DFT results

Calculations on In7Sr2Si (P-4m2) with r2SCAN yield a wavelength (dip in reflectance) of 600 nm and a reflectance (dip in reflectance) of 56 %. With GW (G0W0 from r²SCAN), we obtain for Zn3Mg3Se5Te (P3m1) a calculated band gap of 2.13 eV. With HSE06, we obtain for an Al atom occupying an In site (Al_In) in non-crystalline InGaZnO4 (average over sites) (remark: this method failed its lab check; a learned potential made the glass; the carrier often lies away from the defect) a transition level above valence band (+1/0) of 0.58 eV and a transition level below conduction band (+1/0) of 2.11 eV. With r²SCAN+U, we obtain for PuGaPbO5 (C2/c) an electrons per atom (filled shells, Pb 6s) of 1.8, a band centre from the valence band top (filled shells, Pb 6s) of -5.49 eV, an electrons per atom (filled shells, Pb 6p) of 0.8, a band centre from the valence band top (filled shells, Pb 6p) of -3.10 eV, an electrons per atom (filled shells, Ga 4s) of 0.6 and a band centre from the valence band top (filled shells, Ga 4s) of -6.29 eV. Calculations on CrMgP2O7 (C2) with r²SCAN+U shifted to the HSE06 gap yield a refractive index at 589 nm (at 33° from a) of 1.64, a refractive index at 589 nm (at 48° from c) of 1.66 and a refractive index at 589 nm (along b) of 1.67. Calculations on uranyl oxide (110) (P212121) with r2SCAN yield a surface ionization energy of 7.08 eV. With r²SCAN+rVV10, we obtain for P212121 BaSiO3(001) on I41/amd SrCu2O2(100) a work of separation of 0.92 J/m², a shortest distance across of 1.86 Å and an interface dipole of -0.89 eV. With r2SCAN, we obtain for Ba2EuNbO6 (C2/c) a volume of 15.5 Å³ per atom. With r2SCAN, we obtain for BiLa6O12 (R-3) a states at the Fermi level per eV per atom of its element (La 5d) of 0.035, a states at the Fermi level per eV per atom of its element (La 4f) of 0.082, a states at the Fermi level per eV per atom of its element (Bi 6s) of 0.001, a states at the Fermi level per eV per atom of its element (Bi 6p) of 0.003 and a states at the Fermi level per eV per atom of its element (O 2p) of 0.72. Calculations on CaMg2Zn2Sn2 (R-3m) with r2SCAN yield a unscreened plasma energy of free electrons of 3.43 eV, a least unscreened plasma energy over polarisations of 2.52 eV, a lowest plasmon of 12.48 eV, an interband onset of 0.40 eV, a sunlight absorbed by an opaque piece of 41 % and a daylight through a 10 nm film of 11 %. Calculations on Rb7O2I3 (Cmmm) with r²SCAN+rVV10 yield a mean Bader basin volume (Rb) of 29.2 Å³, a mean Bader basin volume (O) of 20.8 Å³ and a mean Bader basin volume (I) of 58.9 Å³. With HSE06, we obtain for Mn5NiO12 (C2/m) a calculated band gap of 2.85 eV. With PBEsol, we obtain for Mo2Si3C5 (Imm2) (remark: without LO-TO splitting) a top optical phonon of 772 cm⁻¹. With r2SCAN, we obtain for GaCs2P (P-62m) a calculated band gap of 0.00 eV. With r2SCAN, we obtain for AuCo2Nb2 (P4/mbm) a mean Bader charge (Nb) of 1.19 e, a mean Bader charge (Co) of -0.72 e and a mean Bader charge (Au) of -0.93 e. Calculations on Au4CuGe (C2/m) with r2SCAN yield a reflectance (450 nm) of 62 %, a reflectance (550 nm) of 65 %, a reflectance (633 nm) of 67 % and a reflectance (650 nm) of 68 %. Calculations on MnBPO6H2 (P3221) with r²SCAN+U yield a hole mass (in the ab plane) of 44 m_e and a hole mass (along c) of 32 m_e. With r2SCAN, we obtain for Nb2CaSe4 (010) (Pbcm) a surface ionization energy of 1.45 eV. Calculations on RbTi2(PO4)3 (R-3c) with r²SCAN+rVV10, Reuss's bound, as under hydrostatic pressure yield a bulk modulus of 123 GPa. Experiment gives it a bulk modulus of 104 GPa (R-3c, single crystal, high-pressure single-crystal XRD). Calculations on monoclinic tungstic oxide (P21/c) (based on the r2SCAN crystal structure) with QSGW with the vertex yield a calculated band gap of 3.82 eV. In experiments on it, the band gap is 2.7 eV (indirect). Calculations on C substituting for O (site 1 of 2) in Ta2VO6 (P42/mnm) (1 in 24) with r2SCAN (remark: not the ground state) yield a substitution energy of 5.97 eV. With r2SCAN, we obtain for Fe6AlGe (P4/mmm) a permittivity at 633 nm (ε1) of -3.3 and a permittivity at 633 nm (ε2) of 19. Calculations on BaS3O9 (P21) with r²SCAN shifted to the HSE06 gap yield a refractive index at 589 nm (nearly perpendicular to the ab plane) of 1.58, a refractive index at 589 nm (at 9° from a) of 1.62 and a refractive index at 589 nm (along b) of 1.65. With r2SCAN, we obtain for CaReO4Cl·2H2O (Cmcm) a shear modulus of 18.7 GPa, a Young's modulus of 48.4 GPa, a Poisson ratio of 0.29, a density of 3.62 g/cm³, a hydrostatic bulk modulus of 37.8 GPa and a universal anisotropy index of 0.22.